DFT results

r2SCAN+rVV10 gives ErSb (space group Pm-3m) a L* value of 66, a color coordinate a* of -9, a CIELAB b* (+ yellow, − blue) of -9 and a CIE 1976 a,b chroma of 13.
DFT-r2SCAN predicts that double hexagonal close-packed Ce has a L* value of 88, a color coordinate a* of -1, a CIELAB b* (+ yellow, − blue) of 1 and a CIE 1976 a,b chroma of 1.
DFT-r2SCAN predicts that HfRuIrZn (space group F-43m) has a L* value of 76, a color coordinate a* of 2, a CIELAB b* (+ yellow, − blue) of 16 and a CIE 1976 a,b chroma of 16.
DFT-r2SCAN gives Li$_4$Ag$_4$Au (space group #139) a L* value of 94, a color coordinate a* of -1, a CIELAB b* (+ yellow, − blue) of 4 and a CIE 1976 a,b chroma of 4.
DFT-r2SCAN gives ZrPd15In4 (space group P4/mmm) a L* value of 84, a color coordinate a* of 1, a CIELAB b* (+ yellow, − blue) of 4 and a CIE 1976 a,b chroma of 4.
r2SCAN+rVV10 gives In$_8$SbAs$_7$ (space group #216) a L* value of 70, a color coordinate a* of -1, a CIELAB b* (+ yellow, − blue) of 5 and a CIE 1976 a,b chroma of 5.
DFT-r2SCAN gives Ni$_3$In$_2$Sn (space group #191) a L* value of 77, a color coordinate a* of 8, a CIELAB b* (+ yellow, − blue) of 12 and a CIE 1976 a,b chroma of 15.
DFT-r2SCAN predicts that Zr$_4$GeC$_2$ (space group #63) has a L* value of 72, a color coordinate a* of -1, a CIELAB b* (+ yellow, − blue) of 0.00 and a CIE 1976 a,b chroma of 1.